Computed values

MPB, on r2SCAN with the gap of HSE06 gives BaPbTi$_{2}$O$_{6}$ (space group #160) a min. pitch of two adjacent waveguides operating at 532 nm of 633 nm.